Simulation summary

| crystal | space group | system | observed | theory | remark | effective mass of electrons [mₑ] |
|---|---|---|---|---|---|---|
| MnTcO4Br | #12 | - | - | r2SCAN+U | - | 8.60 |
| CaWBO5 | C2/c | - | - | r2SCAN+U | - | 1.90 |
| MgCd2HgS4 | #121 | +0.8% uniaxial strain along [100] | - | revTPSS | - | 0.16 |
| indium monosulfide | #160 | - | InS (orthorhombic, Pnnm): electron mass 0.4 m_e | r²SCAN | - | 0.36 |
| C4H3FN2O2 | #14 | - | - | r2SCAN+rVV10 | - | 4.40 |
| RbY2TlSe4 | P-6m2 | - | - | rSCAN | - | 0.72 |
| MgCd2Zn5O8 | #6 | - | - | AM05 | - | 0.14 |
| Na4Au2PSb | #38 | - | - | r²SCAN | doubtful | 0.19 |
| 2H-strontium nickelate | - | - | - | AM05 | - | 1.24 |
| C4H11NO2Se | #31 | on the lattice of C4H11NO2S | - | rVV10 | - | 1.02 |
| CdPb4S2Se3 | #44 | - | - | AM05 | - | 0.74 |
| Ba4HfO6 | R-3c | - | - | r²SCAN | - | 3.30 |
| thortveitite-type indium germanate | - | +4.5% shear strain between [001] and [010] | - | HSE06 | - | 0.28 |
| BaAuScSe3 | #63 | - | - | r2SCAN+rVV10 | - | 1.10 |
| SnGe2SiSe8 | #81 | - | - | TASK | - | 0.76 |
| hafnium nitride iodide | #166 | - | - | r2SCAN+rVV10 | - | 0.93 |
| ZnHgSe2 | Cm | - | - | r²SCAN | - | 0.05 |
| RbHgSbCl6 | #149 | - | - | r2SCAN+rVV10 | - | 1.10 |
| PtSnSe3 | #12 | - | - | r2SCAN+rVV10 | doubtful | 0.33 |
| Cs2TlVSe4 | I-42m | - | - | optPBE-vdW | - | 1.33 |
| Ba5P2OS | Cmc21 | - | - | r2SCAN+rVV10 | - | 0.40 |
| CsTl2ScCl6 | #148 | - | - | r2SCAN+rVV10 | - | 4.20 |
| magnesium indium sulfide | #166 | - | - | r2SCAN+rVV10 | - | 0.21 |
| Ga5Al3Se5S3 | #156 | - | - | r2SCAN+D3(BJ) | doubtful | 0.63 |
| GaSiO3 | #162 | - | - | r2SCAN+rVV10 | - | 0.43 |
| carbon diselenide | #136 | - | - | rVV10 | doubtful | 0.80 |
| Cd3In2O6 | #160 | - | - | r2SCAN+D3(BJ)-ATM | - | 0.12 |
| potassium auride oxide | #221 | - | - | r2SCAN+rVV10 | - | 0.40 |
| LiScIrSb | #216 | - | - | r²SCAN | - | 1.30 |
| Sr2CuReN4 | #11 | - | - | r²SCAN | - | 0.59 |
| SiBr3 | C2/m | - | - | r2SCAN+rVV10 | - | 1.00 |
| Cs2YScSe4 | #164 | - | - | vdW-DF3-opt2 | - | 0.61 |